{"formula": "Sc5HfSb6", "sg": "C2/m, no. 12", "xc": "r²SCAN+rVV10", "volume-specific absorption cross-section σ_abs/V of a small sphere in H₂O (400–700 nm) [μm²/μm³]": 12, "volume-specific absorption cross-section σ_abs/V of a small sphere in H₂O (700–1350 nm) [μm²/μm³]": 5.4}
{"formula": "SrPb2US6", "sg": "R3, no. 146", "xc": "r²SCAN+rVV10", "formation energy per atom [eV per atom]": -1.24}